Formula, Symmetry, System, Theory, Result
Al6Ga2Ru, P-62m, -, PBEsol+DMFT, Sommerfeld coefficient 5.895 mJ/(mol K²)
S5TeV2W, Cm, -, PBEsol+DMFT, Sommerfeld coefficient 32.328 mJ/(mol K²)
ScNi4Cu, F-43m, -, r²SCAN, hull distance 0.0 meV atom⁻¹; energy of cohesion 4.70 eV atom⁻¹; DOS at EF 0.96 per eV per atom; unrenormalized Sommerfeld coefficient γ0 13.56 mJ/(mol K²); crystal density 7.74 g/cm^3
AuGa2 with Cu on 1 of 7 Au sites and In on 6 of 14 Ga sites, -, -, r²SCAN, reaction volume change ΔV/V0 (elements → compound) 0.509 %; energy of formation ΔEf -0.216 eV/atom; energy above the convex hull of competing phases 0.026 eV/atom
Cr2CuO8W, Cmmm, -, r2SCAN+U, hull distance 73 meV atom⁻¹; DOS at EF 0.16 per eV per atom; unrenormalized Sommerfeld coefficient γ0 4.6 mJ/(mol K²); crystal density 6.49 g/cm^3; Fermi-level density of states g(EF) in the presence of SOC 0.16 per eV per atom
LaO12Sb5, R-3m, -, r²SCAN, phonon entropy at 50 K 25 J/(mol K); phonon entropy at 100 K 92 J/(mol K); phonon entropy at 200 K 236 J/(mol K); phonon entropy at 298 K 358 J/(mol K); phonon entropy at 600 K 626 J/(mol K); phonon entropy at 1000 K 844 J/(mol K)
La3Rh2Sn4, C2/m, -, r²SCAN, hull distance 30 meV atom⁻¹; energy of cohesion 4.83 eV atom⁻¹; DOS at EF 0.60 per eV per atom; unrenormalized Sommerfeld coefficient γ0 12.69 mJ/(mol K²); crystal density 7.72 g/cm^3; heat of formation with spin-orbit effects included -0.863 eV atom⁻¹
Br4Cl2CoCs2, Immm, -, r2SCAN+U+rVV10, hull distance 126 meV atom⁻¹; DOS at EF 0.32 per eV per atom; unrenormalized Sommerfeld coefficient γ0 6.66 mJ/(mol K²); crystal density 4.34 g/cm^3
Ni3Ag, I4/mmm, -, PBEsol+DMFT, Sommerfeld coefficient 71.92 mJ/(mol K²)
AgInPdZr, F-43m, -, r²SCAN, hull distance 38 meV atom⁻¹; energy of cohesion 4.24 eV atom⁻¹; DOS at EF 0.37 per eV per atom; unrenormalized Sommerfeld coefficient γ0 3.48 mJ/(mol K²); crystal density 9.45 g/cm^3
Ba3Ir2Zn7, I4/mmm, -, r²SCAN, hull distance 47 meV atom⁻¹; energy of cohesion 2.87 eV atom⁻¹; DOS at EF 0.34 per eV per atom; unrenormalized Sommerfeld coefficient γ0 9.6 mJ/(mol K²); crystal density 6.59 g/cm^3; heat of formation with spin-orbit effects included -0.310 eV atom⁻¹
CaHfN2, R-3m, -, "r2SCAN, harmonic, at constant volume", "constant-volume heat capacity at 298 K (r2SCAN, harmonic approximation) 78.8 J/(mol K)"
tricopper silicide (Cu3Si), I4/mmm, -, r²SCAN, phonon entropy at 50 K 8.4 J/(mol K); phonon entropy at 100 K 35.6 J/(mol K); phonon entropy at 200 K 86.0 J/(mol K); phonon entropy at 298 K 121.6 J/(mol K); phonon entropy at 600 K 188.8 J/(mol K); phonon entropy at 1000 K 239.2 J/(mol K)
Ca2Rh2Sn3, C2/m, -, r²SCAN, hull distance 44 meV atom⁻¹; energy of cohesion 4.22 eV atom⁻¹; DOS at EF 0.45 per eV per atom; unrenormalized Sommerfeld coefficient γ0 7.35 mJ/(mol K²); crystal density 6.79 g/cm^3; heat of formation with spin-orbit effects included -0.674 eV atom⁻¹
lacunar spinel GaV4Se8, F-43m, -, r²SCAN, hull distance 1 meV atom⁻¹; energy of cohesion 4.13 eV atom⁻¹; DOS at EF 0.06 per eV per atom; unrenormalized Sommerfeld coefficient γ0 1.9 mJ/(mol K²); crystal density 5.66 g/cm^3
Al2MnTa, P4mm, -, r²SCAN, hull distance 196 meV atom⁻¹; energy of cohesion 4.75 eV atom⁻¹; DOS at EF 0.46 per eV per atom; unrenormalized Sommerfeld coefficient γ0 4.32 mJ/(mol K²); crystal density 8.35 g/cm^3; heat of formation with spin-orbit effects included -0.163 eV atom⁻¹
Sr3Ni2CmO8, Amm2, -, r2SCAN+U, hull distance 13 meV atom⁻¹; DOS at EF 0.11 per eV per atom; unrenormalized Sommerfeld coefficient γ0 0.30 ×10⁻⁴ k_B/K per atom; crystal density 7.10 g/cm^3; total moment μ_tot 8 μB per formula unit; heat of formation with spin-orbit effects included -2.395 eV atom⁻¹
W2Rh9Pt, P4/mmm, -, r²SCAN, hull distance 17 meV atom⁻¹; energy of cohesion 6.08 eV atom⁻¹; DOS at EF 0.79 per eV per atom; unrenormalized Sommerfeld coefficient γ0 22.3 mJ/(mol K²); crystal density 14.59 g/cm^3; heat of formation with spin-orbit effects included -0.197 eV atom⁻¹
Ca2MgS3, P-3m1, -, r²SCAN, standard entropy at 298.15 K 162.18 J/(mol K)
Al3Co4Si, P4/mmm, external pressure of 5 GPa, PBEsol+DMFT, Sommerfeld coefficient 21.288 mJ/(mol K²)
In2TaTi, P4/mmm, -, r²SCAN, hull distance 126 meV atom⁻¹; energy of cohesion 4.43 eV atom⁻¹; DOS at EF 0.46 per eV per atom; unrenormalized Sommerfeld coefficient γ0 4.36 mJ/(mol K²); crystal density 9.91 g/cm^3; heat of formation with spin-orbit effects included -0.073 eV atom⁻¹
Ag2Ge2Sr, I4/mmm, -, r²SCAN, CV at 50 K 58.0 J/(mol K); CV at 100 K 98.0 J/(mol K); CV at 200 K 116.5 J/(mol K); CV at 298 K 121.0 J/(mol K); CV at 600 K 124.0 J/(mol K); CV at 1000 K 124.5 J/(mol K)
Al2As2GaP, P3m1, -, PET-OMAD-S (machine-learned potential), standard entropy at 298.15 K 167.64 J/(mol K)
RuPdGa2, P4/mmm, -, r²SCAN, hull distance 21 meV atom⁻¹; energy of cohesion 4.53 eV atom⁻¹; DOS at EF 0.22 per eV per atom; unrenormalized Sommerfeld coefficient γ0 2.12 mJ/(mol K²); crystal density 10.34 g/cm^3